With r²SCAN, we obtain for monoclinic La3AuSn3 in C2/m a convex hull distance ΔE_hull of 27 meV atom⁻¹, a crystal binding energy relative to isolated atoms of 4.48 eV atom⁻¹, a D(EF) of 0.46 per eV per atom, a band-structure Sommerfeld coefficient γ_band of 7.56 mJ/(mol K²), a mass density of 7.82 g/cm³ and a formation energy with SOC of -0.917 eV atom⁻¹. Calculations on hexagonal Ca3Pd2In3Ge in P-62m with r²SCAN yield a convex hull distance ΔE_hull of 89 meV atom⁻¹, a crystal binding energy relative to isolated atoms of 3.49 eV atom⁻¹, a D(EF) of 0.31 per eV per atom, a band-structure Sommerfeld coefficient γ_band of 6.66 mJ/(mol K²) and a mass density of 5.99 g/cm³. Calculations on tetragonal Fe4Rh4Pt5 in I4/m with r²SCAN yield a convex hull distance ΔE_hull of 51 meV atom⁻¹, a crystal binding energy relative to isolated atoms of 5.50 eV atom⁻¹, a D(EF) of 0.77 per eV per atom, a band-structure Sommerfeld coefficient γ_band of 23.5 mJ/(mol K²), a mass density of 14.55 g/cm³ and a formation energy with SOC of -0.202 eV atom⁻¹. With PBEsol+DMFT, we obtain for TiSSe in P21/m a γ of 0.918 mJ/(mol K²). With r²SCAN+rVV10, we obtain for KAmS2 in R-3m a convex hull distance ΔE_hull of 0.0 meV atom⁻¹, a crystal binding energy relative to isolated atoms of 4.32 eV atom⁻¹, a D(EF) of 0.58 per eV per atom, a band-structure Sommerfeld coefficient γ_band of 5.44 mJ/(mol K²), a mass density of 5.39 g/cm³ and a formation energy with SOC of -1.938 eV atom⁻¹. With r²SCAN, we obtain for tetragonal Ti8Al in I4/mmm a convex hull distance ΔE_hull of 54 meV atom⁻¹, a crystal binding energy relative to isolated atoms of 4.64 eV atom⁻¹, a D(EF) of 1.03 per eV per atom, a band-structure Sommerfeld coefficient γ_band of 21.87 mJ/(mol K²) and a mass density of 4.42 g/cm³. Calculations on orthorhombic Mg6Ni2In in Immm with r²SCAN yield a convex hull distance ΔE_hull of 20 meV atom⁻¹, a crystal binding energy relative to isolated atoms of 2.55 eV atom⁻¹, a D(EF) of 0.42 per eV per atom, a band-structure Sommerfeld coefficient γ_band of 8.91 mJ/(mol K²) and a mass density of 3.67 g/cm³. With r²SCAN, we obtain for cubic La3Ga in Pm-3m a convex hull distance ΔE_hull of 72 meV atom⁻¹, a crystal binding energy relative to isolated atoms of 3.97 eV atom⁻¹, a D(EF) of 1.44 per eV per atom, a band-structure Sommerfeld coefficient γ_band of 13.52 mJ/(mol K²) and a mass density of 6.73 g/cm³.